Computed values

crystal, space group, system, theory, surface ionization potential (IP) [eV]
Al₂ZnS₄, I-4, "(110) facet, outermost layer half a layer of AlS₂, subsurface ZnAlS₂, from the bulk band edges", HSE06, 8.00